Computed values

formula, space group, method, heat capacity at constant pressure at 300 K by PBEsol [J/(mol K)]
CaTaN2, #166, "PBEsol, quasi-harmonic to first order, at constant pressure, with the electrons' part, if any", 81.2
Cr2TeO6, #136, "PBEsol, quasi-harmonic to first order, at constant pressure, with the electrons' part, if any", 164.7
Li6BeO4, #186, "PBEsol, quasi-harmonic to first order, at constant pressure, with the electrons' part, if any", 197
Ba2NiUO6, Fm-3m, "PBEsol, quasi-harmonic to first order, at constant pressure, with the electrons' part, if any", 216